Q: What does DFT-PBEsol give for PdNiAuSn [I-4m2, no. 119]?
A: The mass density is 12.92 g/cm3, the average nearest-neighbor distance ⟨dNN⟩ is 2.739 angstrom, the lattice parameter a is 4.174 angstrom, the unit cell dimension c is 7.097 angstrom and the average Au-site bond length (12 nearest neighbors) is 2.810 angstrom.

Task: estimate the r2SCAN+rVV10 result for amorphous (SiO₂)₀.₆₈₃(La₂O₃)₀.₁₈₃(MgO)₀.₀₉₈(K₂O)₀.₀₃₇ (remark: a learned potential made the glass).
Answer: ρ 3.81 g/cm3